compound, space group, functional, conventional cell volume (Z = 4) [Å³]
FePSe, No. 71, DFT-PBEsol, 168.8